r²SCAN+U gives Co₂P₅O₁₆ (P2/c, no. 13) an elastic constant (C44) of 34.0 GPa, an elastic constant (C55) of 49.0 GPa, an elastic constant (C66) of 27.6 GPa, an elastic constant (C15) of -0.4 GPa, an elastic constant (C25) of -9.1 GPa and an elastic constant (C35) of -1.0 GPa. r²SCAN+rVV10 gives C₁₂H₁₀N₆ (P1̄, no. 2) a hole mass (at 3° from c) of 4.5 m_e and a hole mass (at 13° from the normal to the bc plane) of 42 m_e. r²SCAN, with independent particles gives Sc4SeS4 (C2/m) a film's extinction coefficient k at 365 nm of 0.83 and a film's refractive index n at 365 nm of 2.93. r²SCAN predicts that Na₂VO₃ (C2/c, no. 15) (temperature: 300) has a share of the heat-carrying phonons' scattering that is by four-phonon collisions at 300 K by the Boltzmann equation in r2SCAN of 9.9 % and a free path beyond which half of the heat is carried at 300 K by the Boltzmann equation in r2SCAN of 16.1 nm. r²SCAN gives a LiMg₄Cd₂Ga(321) slab (I4/mcm, no. 140) a surface energy of 0.69 J/m². HSE06+BSE predicts that K₂SiF₂Cl₄ (C2/m, no. 12) has a binding energy of the lowest direct exciton of 1.628 eV, an energy of the lowest bright exciton of 5.052 eV and a refractive index at 589 nm with excitons of 1.712. GGA-PBEsol gives TaNiSi2 (Cmcm) (remark: doubtful: it relaxed to a cell whose proportions differ from the given one's by over 8%) a lowest optical phonon at the zone centre (negative if imaginary) of 98.41 cm⁻¹. In experiments on HfSiO4 (amorphous), the band gap is 6.0 eV. r²SCAN0 predicts that scheelite-type HfSiO₄ has a calculated band gap of 7.94 eV. r²SCAN predicts that Zr₀.₆₆Ni₀.₃₄ metallic glass (remark: a learned potential made the glass; this method failed its lab check) has a total thermal conductivity (100 K) of 2.01 W/(m K), a total thermal conductivity (150 K) of 2.83 W/(m K), a total thermal conductivity (200 K) of 3.60 W/(m K), a total thermal conductivity (250 K) of 4.37 W/(m K), a total thermal conductivity (400 K) of 6.67 W/(m K) and a total thermal conductivity (500 K) of 8.21 W/(m K). HSE predicts that YAuOS (P222₁, no. 17) has a calculated band gap of 2.99 eV. r²SCAN predicts that CaMnCoAs₂ (Cm, no. 8) has a Neel temperature of 498 K, a mean field temperature of 782 K, a Curie Weiss temperature of -307 K, a magnon bandwidth of 179 meV and a fastest magnon speed of 43 km/s. r²SCAN+rVV10 gives Sr2IrN (I-42d) a states at Fermi level with spin-orbit coupling of 0.46 per eV per atom. r²SCAN+U+rVV10 predicts that Cs2KCr2Br7 (I4/mmm) has a calculated whole band gap of the insulating spin of 4.80 eV. r²SCAN+rVV10 gives K2NaGaAs2 (Ibam) (at 300 K) a frequency below which heat is carried (50%) of 44 cm-1 and a frequency below which heat is carried (90%) of 123 cm-1. r²SCAN gives CoRh₇ (Fm3̄m, no. 225) (remark: metallic, and in good metals electrons carry most of the heat) a bulk over shear modulus of 1.97, a longitudinal sound speed of 6.13 km/s, a transverse sound speed of 3.37 km/s, a mean sound speed of 3.76 km/s, a Debye temperature of 470 K and a minimum lattice thermal conductivity of 1.3 W/(m K). r²SCAN+rVV10 predicts that the neutral V_Ta defect in TaNi₂Te₂ (Pnma, no. 62) (Ta-rich) (remark: ends as Ni on Ta's site beside a vacancy of Ni) has a unrelaxed formation energy of 3.72 eV and a change of net moment of 0.0 μB. r²SCAN gives Ni₂ZnIn₂ (Immm, no. 71) an absorption of a small sphere in water (400 to 700 nm) of 14 μm²/μm³ and an absorption of a small sphere in water (700 to 1350 nm) of 6.6 μm²/μm³. r²SCAN+rVV10 gives a-Ta₀.₇₇Ge₀.₂₃O₂.₃₉ (remark: a learned potential made the glass) a density of 6.655 g/cm³, a Young's modulus of 86.5 GPa, a mean coordination of the cations of 5.28, a mean bond length of 1.914 Å and a formation energy of -2.76 eV/atom. r²SCAN + spin-orbit coupling gives negative charge carriers (e⁻) in hexagonal Dy(OH)₃ a highest power factor over relaxation time (300 K) of 3.1 ×10¹⁰ W/(m K² s), a highest power factor over relaxation time (600 K) of 8.2 ×10¹⁰ W/(m K² s) and a highest power factor over relaxation time (900 K) of 14 ×10¹⁰ W/(m K² s). r²SCAN+rVV10 predicts that Ca₂Bi (P4/nmm, no. 129) has a width of hyperbolic range of 0.02 eV and a mean interband ε2 from 800 to 2500 nm of 3.8. r²SCAN predicts that Mg₃VH₇ (P6₃/mmc, no. 194) has a site moments (V) of 1.13 μB. r²SCAN+rVV10 gives ZrBr (R3̄m, no. 166) a mean Bader charge (Zr) of 0.68 e and a mean Bader charge (Br) of -0.68 e. HSE06 + spin-orbit coupling predicts that holes in the valence band of Ba₂AlSbO₆ (Fm3̄m, no. 225) has a Seebeck coefficient at 600 K (doping 1e+18 per cm³) of 800 μV/K, a Seebeck coefficient at 600 K (doping 1e+19 per cm³) of 602 μV/K, a Seebeck coefficient at 600 K (doping 1e+20 per cm³) of 404 μV/K and a Seebeck coefficient at 600 K (doping 1e+21 per cm³) of 210 μV/K. r²SCAN predicts that SrCa8 (I4/mmm) has a mean Bader basin volume (Sr) of 32.5 Å³ and a mean Bader basin volume (Ca) of 44.2 Å³.